Computed values

When Bi2Te3 (R-3m) is measured, the density is 7.73 g/cm³ (tetradymite) and the cohesive energy is 2.34 eV per atom (heats of formation). r2SCAN+rVV10 predicts that rhombohedral Bi2Te3 has a density of 7.59 g cm⁻³, a formation energy with respect to competing phases of -64 meV per atom and an E_coh of 2.79 eV/atom.